Simulation summary

compound & symmetry & functional & result \\
\hline
SrSbSe$_3$ & P2$_1$2$_1$2$_1$ & r²SCAN+rVV10 & volume of the unit cell 2197 Å³; number of atoms in the cell 80; volume per atom 27.46 Å³ \\
TaHf$_2$Se$_6$ & P$\bar{3}$m1 & rev-vdW-DF2 & volume of the unit cell (9 atoms) 213.7 Å³ \\
Hf$_5$C$_3$P$_2$ & R$\bar{3}$m & PBEsol & volume of the unit cell (hexagonal axes) 428.1 Å³; number of formula units Z 3; volume per atom 14.27 Å³ \\
cubic perovskite lead metastannate & - & revTPSS & volume of the unit cell (Z = 1) 67.85 Å³ \\
NiCoPdPt & Imma & PBEsol & volume of the unit cell (16 atoms) 204.5 Å³ \\
MnNa$_2$GeF$_6$ & R3 & r²SCAN+U & volume of the unit cell (hexagonal axes, Z = 3) 408.3 Å³ \\
Heusler FeCo$_2$Si & - & PBEsol & volume of the unit cell 172.4 Å³; number of formula units Z 4; volume per atom 10.78 Å³ \\
CaAg3Si2 & Cmmm & HSEsol+SOC & volume of the unit cell (Z = 2) 219.2 Å³ \\
beta-molybdenum digermanide & - & PBEsol & volume of the unit cell (Z = 2) 89.01 Å³; volume per atom 14.83 Å³ \\
Al$_4$Cu$_2$Rh & Cmmm & PBEsol & volume of the unit cell (14 atoms) 198.4 Å³ \\
PtRu$_6$ & R$\bar{3}$m & PBEsol & volume of the unit cell (hexagonal axes, Z = 3) 285.8 Å³ \\
TaNbAsP & Imm2 & rSCAN & volume of the unit cell 132.7 Å³; number of atoms in the cell 8 \\
germanium dioxide & C222$_1$ & r2SCAN & volume of the unit cell 388.4 Å³; number of formula units Z 8 \\
Hf2NbGe2 & P4/mbm & r²SCAN+rVV10 & volume of the unit cell (Z = 2) 178.4 Å³ \\
AgCrO4 & P21/c & r²SCAN+rVV10 & volume of the unit cell 316.1 Å³; number of formula units Z 4 \\
NbSSe & P$\bar{6}$m2 & GFN1-xTB (tight binding) & volume of the unit cell (6 atoms) 99.43 Å³; volume per atom 16.57 Å³ \\
GaCa$_2$SbSe$_5$ & Cmc2$_1$ & r²SCAN+rVV10 & volume of the unit cell 896.4 Å³; number of atoms in the cell 36; volume per atom 24.90 Å³ \\
AlTaO4 & C2/m & r²SCAN0 & volume of the unit cell 277.2 Å³; number of formula units Z 4 \\
InMg$_5$Si & P4/mmm & optB86b-vdW & volume of the unit cell 154.7 Å³; number of atoms in the cell 7; volume per atom 22.10 Å³ \\
copper(I) telluride & F$\bar{4}$3m & PBEsol & volume of the unit cell (12 atoms) 211.5 Å³ \\
Y6TeO12 & R-3 & r2SCAN & volume of the unit cell (hexagonal axes, 57 atoms) 774.1 Å³; volume per atom 13.58 Å³ \\
Ti$_4$Ba$_3$SrO$_{12}$ & Amm2 & PBEsol & volume of the unit cell (40 atoms) 501.0 Å³; volume per atom 12.53 Å³ \\
CsZn2AlTe4 & Cmc21 & r2SCAN & volume of the unit cell (32 atoms) 1088 Å³ \\
CdSnTe$_2$ & P3m1 & rVV10 & volume of the unit cell 304.0 Å³; number of formula units Z 2 \\
Ca2VO3 & C2/m & HSE06 & volume of the unit cell (24 atoms) 294.5 Å³ \\
MnP-type platinum silicide & - & PBE & volume of the unit cell (8 atoms) 122.9 Å³; volume per atom 15.37 Å³ \\
Ti3AlB & Pm-3m & PBEsol & volume of the unit cell (5 atoms) 75.75 Å³ \\
V$_3$SrSi$_2$ & Cmcm & r2SCAN & volume of the unit cell (Z = 4) 447.6 Å³ \\
VNbO$_5$ & P4/nmm & PET-OMAD-S (machine-learned potential) & volume of the unit cell (Z = 2) 187.5 Å³ \\
Zn$_6$VTi & P4/mmm & PBE & volume of the unit cell 115.7 Å³; number of atoms in the cell 8; volume per atom 14.46 Å³ \\
Mg4PdAl3Cr4S16 & P2/m & HSE06 & volume of the unit cell (Z = 1) 526.7 Å³ \\
NaRbS & P4/nmm & PET-MAD-S 1.6 (machine-learned potential) & volume of the unit cell (Z = 2) 165.5 Å³ \\